Simulation summary

| formula | symmetry | functional | remark | result |
|---|---|---|---|---|
| K2PdO2 | Immm | DFT-PBEsol | - | unit-cell volume 168.8 Å³; number of formula units Z 2; volume per atom 16.88 Å³ |
| LiScS2 | P3m1 | PBE+D3(BJ) | - | unit-cell volume 243.9 Å³; number of atoms in the cell 12 |
| MgLu3N | Pm-3m | PET-OMAD-S (machine-learned potential) | - | unit-cell volume 101.7 Å³; number of formula units Z 1 |
| Ag16Ge7O20(CO4) | P1 | hybrid DFT (HSE06) | - | unit-cell volume (Z = 1) 685.4 Å³ |
| MgCu2SiS2TeSe | P1 | DFT-PBEsol | - | unit-cell volume (Z = 1) 168.2 Å³ |
| MnFe2Co | P-6m2 | MEAM (force field) | - | unit-cell volume (Z = 1) 46.90 Å³; volume per atom 11.73 Å³ |
| ZrNiGe | Pnma | DFT (r2SCAN) | - | unit-cell volume 186.5 Å³; number of formula units Z 4 |
| GeSi2O6 | I-42m | DFT-PBE | - | unit-cell volume (36 atoms) 703.4 Å³ |
| wurtzite CdS | P6_3mc | rSCAN | - | unit-cell volume 101.7 Å³; number of formula units Z 2 |
| Na2TiTeO6 | R3 | hybrid DFT (HSE06) | - | unit-cell volume (hexagonal axes, Z = 3) 372.9 Å³ |
| CaRuSi3 | I4mm | DFT (r2SCAN) | - | unit-cell volume (Z = 2) 171.5 Å³ |
| chalcostibite CuSbS2 | - | r2SCANh | - | unit-cell volume (Z = 4) 335.5 Å³ |
| V5Pd | C2/m | SevenNet-l3i5 (machine-learned potential) | - | unit-cell volume 165.3 Å³; number of formula units Z 2 |
| TiTaNi2Al4 | Pmm2 | HSE03+SOC | - | unit-cell volume (8 atoms) 114.8 Å³ |
| SiTi | I-4m2 | DFT-PBE | - | unit-cell volume 63.95 Å³; number of formula units Z 2; volume per atom 15.99 Å³ |
| WOs2 | Cmcm | DFT-PBE | - | unit-cell volume 178.8 Å³; number of formula units Z 4; volume per atom 14.90 Å³ |
| ordered CdSe0.5Te0.5 | R3m | PBE+D3 | - | unit-cell volume (hexagonal axes) 380.4 Å³; number of atoms in the cell 12 |
| Bi4OTe3IF3 | P3m1 | r2SCAN+rVV10 | - | unit-cell volume (12 atoms) 296.9 Å³ |
| Sr2Ag2HfSe5 | C2/m | DFT (r2SCAN) | - | unit-cell volume 504.9 Å³; number of formula units Z 2; volume per atom 25.25 Å³ |
| BaTm2Se4 | Pnma | r2SCAN+rVV10 | - | unit-cell volume (Z = 4) 775.6 Å³ |
| TaTiRu2Co2 | Imm2 | DFT-PBEsol | - | unit-cell volume 161.6 Å³; number of atoms in the cell 12 |
| FePO4·H2O | C2/c | r2SCAN+U | - | unit-cell volume 351.0 Å³; number of formula units Z 4; volume per atom 9.750 Å³ |
| YSi2 | Fm-3m | DFT (r2SCAN) | - | unit-cell volume (Z = 4) 287.9 Å³; volume per atom 23.99 Å³ |
| defect chalcopyrite CdAl2Se4 | I-4 | r2SCAN+rVV10 | - | unit-cell volume (14 atoms) 357.4 Å³; volume per atom 25.53 Å³ |
| BaSnGe | P212121 | DFT (r2SCAN) | - | unit-cell volume (Z = 8) 815.3 Å³; volume per atom 33.97 Å³ |
| SrCaB4C4 | I422 | PBEsol+D3 | - | unit-cell volume 217.9 Å³; number of formula units Z 2 |
| Cu5Si | C2/m | PET-MAD-S 1.6 (machine-learned potential) | - | unit-cell volume 138.8 Å³; number of atoms in the cell 12 |
| Ta2Nb2VN5 | P-6m2 | PET-OMAD-S (machine-learned potential) | - | unit-cell volume 102.4 Å³; number of formula units Z 1 |
| Ca3Ru2O7 | I4/mmm | MACE-MPA-0 (machine-learned potential) | - | unit-cell volume (24 atoms) 302.4 Å³ |
| Sc2Zn5Pb | Amm2 | MACE-MPA-0 (machine-learned potential) | doubtful: it relaxed to a cell whose proportions differ from the given one's by over 8% | unit-cell volume (Z = 2) 295.7 Å³; volume per atom 18.48 Å³ |
| ordered Mg0.4Hg0.6Te | F222 | PET-MAD-S 1.6 (machine-learned potential) | - | unit-cell volume (40 atoms) 1391 Å³ |
| Ta3W | P4/mmm | BLYP | - | unit-cell volume 72.53 Å³; number of atoms in the cell 4 |